{"formula": "FePd₅Zn₂", "sg": "Pbam", "xc": "r2SCAN", "states at the Fermi level per eV per atom of its element (Fe 3d)": 0.96, "states at the Fermi level per eV per atom of its element (Pd 4d)": 0.20, "states at the Fermi level per eV per atom of its element (Zn 3d)": 0.007}